First-principles data

According to r2SCAN+rVV10, IrCs2Br4Cl2 in I4/mmm, no. 139 has a one-dimensional r.m.s. amplitude of vibration of cesium atoms at 0 K of 0.050 Å, a one-dimensional r.m.s. amplitude of vibration of iridium atoms at 0 K of 0.038 Å, a one-dimensional r.m.s. amplitude of vibration of bromine atoms at 0 K of 0.052 Å and a one-dimensional r.m.s. amplitude of vibration of chlorine atoms at 0 K of 0.062 Å.

According to r2SCAN, TiMg6O8 in Fm-3m, no. 225 has a one-dimensional r.m.s. amplitude of vibration of magnesium atoms at 0 K of 0.049 Å, a one-dimensional r.m.s. amplitude of vibration of titanium atoms at 0 K of 0.037 Å and a one-dimensional r.m.s. amplitude of vibration of oxygen atoms at 0 K of 0.051 Å.

According to r2SCAN, Sb2O5 in C2/c has a one-dimensional r.m.s. amplitude of vibration of antimony atoms at 0 K of 0.029 Å and a one-dimensional r.m.s. amplitude of vibration of oxygen atoms at 0 K of 0.054 Å.

At the r2SCAN+rVV10 level, AlMgLa3Se7 in P63, no. 173 shows a one-dimensional r.m.s. amplitude of vibration of lanthanum atoms at 0 K of 0.038 Å, a one-dimensional r.m.s. amplitude of vibration of magnesium atoms at 0 K of 0.058 Å, a one-dimensional r.m.s. amplitude of vibration of aluminum atoms at 0 K of 0.052 Å and a one-dimensional r.m.s. amplitude of vibration of selenium atoms at 0 K of 0.043 Å.

At the r2SCAN level, TaInPdO6 in P42nm, no. 102 shows a one-dimensional r.m.s. amplitude of vibration of palladium atoms at 0 K of 0.028 Å, a one-dimensional r.m.s. amplitude of vibration of indium atoms at 0 K of 0.032 Å, a one-dimensional r.m.s. amplitude of vibration of tantalum atoms at 0 K of 0.027 Å and a one-dimensional r.m.s. amplitude of vibration of oxygen atoms at 0 K of 0.054 Å.

At the r2SCAN level, Ca2Mg2CuP3 in P63/mmc shows a one-dimensional r.m.s. amplitude of vibration of calcium atoms at 0 K of 0.051 Å, a one-dimensional r.m.s. amplitude of vibration of magnesium atoms at 0 K of 0.055 Å, a one-dimensional r.m.s. amplitude of vibration of copper atoms at 0 K of 0.047 Å and a one-dimensional r.m.s. amplitude of vibration of phosphorus atoms at 0 K of 0.050 Å.

According to r2SCAN, MgIn2B2O6 in P-1, no. 2 has a one-dimensional r.m.s. amplitude of vibration of magnesium atoms at 0 K of 0.053 Å, a one-dimensional r.m.s. amplitude of vibration of indium atoms at 0 K of 0.038 Å, a one-dimensional r.m.s. amplitude of vibration of boron atoms at 0 K of 0.053 Å and a one-dimensional r.m.s. amplitude of vibration of oxygen atoms at 0 K of 0.058 Å.

At the r2SCAN level, CuZr2S4 in Fd-3m shows a one-dimensional r.m.s. amplitude of vibration of copper atoms at 0 K of 0.048 Å, a one-dimensional r.m.s. amplitude of vibration of zirconium atoms at 0 K of 0.040 Å and a one-dimensional r.m.s. amplitude of vibration of sulfur atoms at 0 K of 0.049 Å.